Simulation summary

| Compound | Space group | Method | Remark | Result |
|---|---|---|---|---|
| Cr2FeCuO7 | P1, triclinic | r²SCAN+U | - | cell volume per atom 11.7 Å3/atom |
| cubic Nb3Pt(110)/monoclinic ZrS3(001) | - | r²SCAN+rVV10 | this method failed a lab check: work of separation | separation work 3.00 J/m² |